[r2SCAN+rVV10 with HSE06 band edges] K2AuP (Cmcm), H_i defect, optimal growth conditions for forming the defect (remark: further charges may be stable): formation energy with Fermi level in mid gap = 0.98 eV
[r2SCAN with HSE06 band edges] Ca4GeP4 (P4_2/nmc), Li_Ca defect, optimal growth conditions for forming the defect (remark: further charges may be stable): formation energy with Fermi level in mid gap = 1.51 eV
[r2SCAN with HSE06 band edges] ordered CuGa0.5Al0.5O2 (P-3m1), Cu_Ga defect, optimal growth conditions for forming the defect: formation energy with Fermi level in mid gap = 0.33 eV
[r2SCAN with HSE06 band edges] ZnIn2SnP4 (I-42m), In_Zn defect, optimal growth conditions for forming the defect: formation energy with Fermi level in mid gap = -0.04 eV
[r2SCAN with HSE06 band edges] hafnium oxysulfide (P2_13), Fe_Hf defect, optimal growth conditions for forming the defect: formation energy with Fermi level in mid gap = 2.20 eV
[r2SCAN+rVV10 with HSE06 band edges] ordered Hg0.25Cd0.75Te (P-4m2), F_Te defect, 2g position, fractional coordinates 0, 0.5, 0.13, growth environment where the defect forms most readily: formation energy with Fermi level in mid gap = 1.06 eV
[r2SCAN with HSE06 band edges] CuGa2AsSe2 (I-4m2), As_Se defect, optimal growth conditions for forming the defect (remark: further charges may be stable): formation energy with Fermi level in mid gap = 0.57 eV
[r2SCAN+rVV10 with HSE06 band edges] 2H-molybdenum(IV) telluride (P6_3/mmc), Nb_Mo defect, optimal growth conditions for forming the defect: formation energy with Fermi level in mid gap = -0.15 eV
[r2SCAN with HSE06 band edges] K2Ag4S3 (C2/m), Vac_Ag defect, 4i site at (0.49, 0, 0.62), under the growth conditions most favorable for the defect: formation energy with Fermi level in mid gap = -0.04 eV
[r2SCAN with HSE06 band edges] PtF4 (Fdd2), interstitial F, in the growth that favours it most: formation energy with Fermi level in mid gap = 2.08 eV
[r2SCAN with HSE06 band edges] zinc monoarsenide (Pbca), N_As defect, optimal growth conditions for forming the defect: formation energy with Fermi level in mid gap = 2.60 eV
[r2SCAN with HSE06 band edges] β-tricalcium dinitride, Na_Ca defect, optimal growth conditions for forming the defect: formation energy with Fermi level in mid gap = 1.62 eV
[r2SCAN with HSE06 band edges] LaCuTeS (P2_1/c), N_S defect, optimal growth conditions for forming the defect: formation energy with Fermi level in mid gap = 2.21 eV
[r2SCAN with HSE06 band edges] zinc aluminate spinel, F_O defect, optimal growth conditions for forming the defect (remark: further charges may be stable): formation energy with Fermi level in mid gap = 0.26 eV
[r2SCAN with HSE06 band edges] Bi(BF4)3 (P63/m), F vacancy, site 6h at 0.02 0.47 0.25, in the growth that favours it most (remark: further charges may be stable): formation energy with Fermi level in mid gap = -0.14 eV
[r2SCAN+rVV10 with HSE06 band edges] NaCl-type barium monosulfide, N_S defect, optimal growth conditions for forming the defect (remark: further charges may be stable): formation energy with Fermi level in mid gap = 1.53 eV